First-principles data

[GGA-PBEsol] PdSi2 [I4/mmm]: cell volume (Z = 2) = 87.94 Å³, volume per atom = 14.66 Å³
[PBE+D4] rock-salt silver monofluoride [Fm3̄m]: cell volume (8 atoms) = 122.0 Å³
[LDA] Co1 Ni1 Sb2 Si2 [R3m]: cell volume (hexagonal axes) = 294.7 Å³, number of formula units Z = 3
[rigid-ion Morse (force field)] Ba3Ti2O7 [Fmm2] (remark: doubtful): cell volume (48 atoms) = 685.6 Å³